First-principles data

compound & symmetry & theory & average Bader volume of Hf [Å^3] & average Bader volume of V [Å^3] & average Bader volume of Zn [Å^3] \\
\hline
Hf2VZn & P4/mmm & r2SCAN meta-GGA & 17.7 & 18.2 & 19.5 \\